Computed values

Crystal & Space group & Case & Theory & Remark & Calculated band gap E_g [eV] \\
\hline
CsLiCrTe3 & P21/m & - & HSE06 & - & 0.00 \\
ScTiP2 & R-3m & at 20 GPa & PBEsol & - & 0.00 \\
Rb₃Pm(BO₃)₂ & No. 164 & - & HSE06 & 4f levels left out & 4.37 \\
Nb₂MoAu & No. 123 & - & vdW-DF-cx & - & 0.00 \\